Computed values

crystal; space group; functional; ratio of absorption cross-section to particle volume for a small sphere suspended in water at wavelengths of 400 to 700 nm [μm²/μm³]; ratio of absorption cross-section to particle volume for a small sphere suspended in water at wavelengths of 700 to 1350 nm [μm²/μm³]
Y2Pd3PtAl2; P3m1; r²SCAN; 27; 4.6